Compound & Symmetry & Theory & Result \\
\hline
Bi2MgIrO6 & P21/c & r2SCAN & average QTAIM charge of Bi 1.93 e; average QTAIM charge of Mg 1.76 e; average QTAIM charge of Ir 1.71 e; average QTAIM charge of O -1.22 e \\
AsS3Y4 & #139 & r2SCAN & average QTAIM charge of Y 1.76 e; average QTAIM charge of As -2.02 e; average QTAIM charge of S -1.67 e \\
S6SbTl5 & #12 & r2SCAN+rVV10 & average QTAIM charge of Tl 0.76 e; average QTAIM charge of Sb 1.28 e; average QTAIM charge of S -0.85 e \\
MgInGa & Amm2 & r2SCAN & average QTAIM charge of Mg 1.49 e; average QTAIM charge of In -0.69 e; average QTAIM charge of Ga -0.81 e \\